Computed values

B4 MgSe (-3% isotropic strain within the (10-10) plane) was studied in DFT-HSE06, where its softest optical mode frequency at q = 0 (negative if unstable) equals 56.43 cm-1.

Within PET-OMat-S (machine-learned potential), orthorhombic InCuS2 [Pna21, no. 33] is found to have a softest optical mode frequency at q = 0 (negative if unstable) of 50.28 cm-1.

Within DFT-PBEsol, tetragonal VBi2SbO8 [I-4, no. 82] (pressurized to 5 GPa) is found to have a softest optical mode frequency at q = 0 (negative if unstable) of 59.00 cm-1, a mean electronic dielectric constant ε∞ of 6.758, a mean long-wavelength refractive index of 2.600 and a Δn (ne − no) of -0.097.

tetragonal Mo3Nb5 [P4/mmm, no. 123] (-2% isotropic strain within the (100) plane) was studied in SevenNet-l3i5 (machine-learned potential), where its softest optical mode frequency at q = 0 (negative if unstable) equals 49.84 cm-1.

tetragonal ordered Ta0.5Nb0.5Pd [P4mm, no. 99] (at the lattice parameters of TaVPd2) was studied in DFT-r2SCAN, where its softest optical mode frequency at q = 0 (negative if unstable) equals 147.8 cm-1.

Within SevenNet-0 (machine-learned potential), tetragonal Pd2Ta3 [I4/mmm, no. 139] (+2% biaxial (001) strain at constant perpendicular cell length) is found to have a softest optical mode frequency at q = 0 (negative if unstable) of 70.69 cm-1.

Nb2AuC [R-3m] was studied in DFT-PBEsol, where its softest optical mode frequency at q = 0 (negative if unstable) equals 77.60 cm-1, its phonon-limited basal-plane resistivity at room temperature equals 20.21 μΩ-cm, its ρph(300 K) along c equals 32.51 μΩ-cm, its electron-phonon coupling strength λ equals 0.574 and its electronic mean free path at room temperature equals 5.309 nm.

rhombohedral CrZnO3 [R-3, no. 148] was studied in DFT-PBEsol, where its softest optical mode frequency at q = 0 (negative if unstable) equals 119.8 cm-1.

trigonal In2CdAu9 [P-3m1, no. 164] was studied in DFT-PBEsol, where its softest optical mode frequency at q = 0 (negative if unstable) equals 34.87 cm-1.

trigonal CoSrO6I [P312, no. 149] (at the lattice parameters of SrRhO6I) was studied in DFT-HSE06, where its softest optical mode frequency at q = 0 (negative if unstable) equals 113.3 cm-1.

cubic NaRbS [F-43m, no. 216] was studied in PET-MAD-S 1.6 (machine-learned potential), where its softest optical mode frequency at q = 0 (negative if unstable) equals 103.4 cm-1.

Within DFT-PBEsol, tetragonal Mo3TiC2N2 [I4/mmm, no. 139] is found to have a softest optical mode frequency at q = 0 (negative if unstable) of -164.7 cm-1.

tetragonal GaIn3Sc4Sr4 [I4mm, no. 107] (uniaxial strain ∥ [110]: -1%) was studied in DFT-r2SCAN, where its softest optical mode frequency at q = 0 (negative if unstable) equals 62.37 cm-1.

ZnTe (sheared by +3% between the [001] and [110] axes) was studied in DFT-PBEsol, where its softest optical mode frequency at q = 0 (negative if unstable) equals 179.3 cm-1.

SrCaOsH6 [F-43m] was studied in MACE-MPA-0 (machine-learned potential), where its softest optical mode frequency at q = 0 (negative if unstable) equals 117.3 cm-1.

GaAl3P3Sb [Cm] (-3% uniaxial strain along [010]) was studied in DFT-HSE06, where its softest optical mode frequency at q = 0 (negative if unstable) equals 63.10 cm-1.